Simulation summary

With PBE+D3(BJ), we obtain for Bi2SSeTe (R3m, #160) a volume of the unit cell (hexagonal axes, Z = 3) of 433.7 Å³ and a volume per atom of 28.91 Å³.